ordered TaMo$_{0.5}$W$_{0.5}$S$_4$ (space group P1) was studied in r2SCAN+D3(BJ), where its cell volume V equals 222.5 Å³ and its number of atoms in the cell equals 12.
AlIn$_3$O$_6$ (space group R3) was studied in SevenNet-l3i5+D3(BJ) (machine-learned potential), where its cell volume V (hexagonal axes) equals 352.0 Å³, its number of formula units Z equals 3 and its volume per atom equals 11.73 Å³.
GaAlSSe$_2$ (space group Cm) was studied in PET-MAD-S 1.6+D3(BJ) (machine-learned potential), where its cell volume V equals 219.3 Å³ and its number of atoms in the cell equals 10.
Ru$_2$LaSi$_2$B (space group P4/mmm) was studied in optB88-vdW, where its cell volume V equals 96.05 Å³ and its number of atoms in the cell equals 6.
Within r2SCAN+rVV10, U$_2$NaO$_2$Br$_6$ (space group Immm) is found to have a cell volume V (Z = 2) of 633.6 Å³.
ordered MoS$_{1.5}$Te$_{0.5}$ (space group C2/m) was studied in HSE06+D3, where its cell volume V equals 470.0 Å³ and its number of atoms in the cell equals 24.
ZrCa$_6$Se$_8$ (space group Fm$\bar{3}$m) was studied in vdW-DF3-opt1, where its cell volume V (Z = 4) equals 1578 Å³ and its volume per atom equals 26.31 Å³.
BiSn$_2$Au$_6$Sb$_3$ (space group Amm2) was studied in DFT-r2SCAN, where its cell volume V equals 567.0 Å³ and its number of atoms in the cell equals 24.
In$_7$P$_3$As$_4$ (space group R3m) was studied in PET-OMAD-S (machine-learned potential), where its cell volume V (hexagonal axes, Z = 3) equals 1134 Å³.
Within DFT-r2SCAN, Pb3SnSe4 (space group C2/m) is found to have a cell volume V of 462.9 Å³ and a number of atoms in the cell of 16.
ZnLiZrSc (space group P4mm) was studied in MACE-MPA-0 (machine-learned potential) (remark: doubtful: it relaxed to a cell whose proportions differ from the given one's by over 8%), where its cell volume V equals 76.39 Å³ and its number of atoms in the cell equals 4.
Within DFT-r2SCAN, Al$_6$CaNa$_2$ (space group P$\bar{3}$m1) is found to have a cell volume V of 373.7 Å³ and a number of atoms in the cell of 18.
Within r2SCAN+SOC, indium(I) chloride (InCl) (space group Fm$\bar{3}$m) is found to have a cell volume V of 260.2 Å³ and a number of atoms in the cell of 8.
ordered SrPb$_2$I$_{2.5}$Br$_{3.5}$ (space group Pm) was studied in r2SCAN+rVV10, where its cell volume V (18 atoms) equals 697.7 Å³ and its volume per atom equals 38.76 Å³.
RaAs2O6 (space group P-31m) was studied in SOGGA, where its cell volume V equals 126.0 Å³ and its number of formula units Z equals 1.
Within DFT-r2SCAN, Hf$_2$ZrPb$_3$O$_9$ (space group P4/mmm) is found to have a cell volume V (Z = 1) of 211.8 Å³ and a volume per atom of 14.12 Å³.
Within r2SCAN+rVV10, CuK$_2$Cl$_3$F (space group Amm2) is found to have a cell volume V of 343.0 Å³ and a number of formula units Z of 2.
calcium oxide (CaO) was studied in DFT-PBE, where its cell volume V equals 112.7 Å³ and its number of formula units Z equals 4.
perovskite VNdO$_3$ was studied in r2SCAN+U+rVV10, where its cell volume V (20 atoms) equals 235.8 Å³.
Ag3AuSe2 (space group R32) was studied in DFT-HSE06, where its cell volume V (hexagonal axes, 18 atoms) equals 407.3 Å³.
TaTi (space group P4/nmm) was studied in DFT-PBEsol, where its cell volume V (4 atoms) equals 68.53 Å³ and its volume per atom equals 17.13 Å³.
Within DFT-r2SCAN, Au$_3$V (space group P6$_3$/mmc) is found to have a cell volume V of 136.6 Å³ and a number of atoms in the cell of 8.
ZnCd$_4$S$_4$Te (space group C2) was studied in SevenNet-0 (machine-learned potential), where its cell volume V equals 533.0 Å³, its number of formula units Z equals 2 and its volume per atom equals 26.65 Å³.
Within SevenNet-l3i5 (machine-learned potential), Zn$_2$Li$_3$SbO$_6$ (space group C2/m) is found to have a cell volume V of 241.4 Å³ and a number of atoms in the cell of 24.
Within MS1, Co$_5$Zr$_4$Mg (space group P4/mmm) (remark: doubtful) is found to have a cell volume V (10 atoms) of 162.5 Å³ and a volume per atom of 16.25 Å³.
WP2 (space group C2/m) was studied in PET-OMat-S (machine-learned potential), where its cell volume V equals 179.0 Å³, its number of atoms in the cell equals 12 and its volume per atom equals 14.92 Å³.
CrZn3Ir5 (space group Imm2) was studied in DFT-r2SCAN, where its cell volume V (Z = 2) equals 249.8 Å³ and its volume per atom equals 13.88 Å³.
Within MACE-MPA-0 (machine-learned potential), HfVO4 (space group Pc) is found to have a cell volume V of 131.9 Å³ and a number of atoms in the cell of 12.
Within SOGGA, PtPd$_3$Mo$_4$ (space group Fmm2) is found to have a cell volume V (Z = 4) of 467.2 Å³.
TlCu$_2$Se$_2$ (space group I4/mmm) was studied in DFT-PBEsol, where its cell volume V (Z = 2) equals 202.0 Å³ and its volume per atom equals 20.20 Å³.
TiCuAl4 (space group Amm2) was studied in EAM (force field), where its cell volume V equals 193.4 Å³ and its number of atoms in the cell equals 12.
Within DFT-PBEsol, CdO (space group I4/m) is found to have a cell volume V of 305.4 Å³ and a number of atoms in the cell of 16.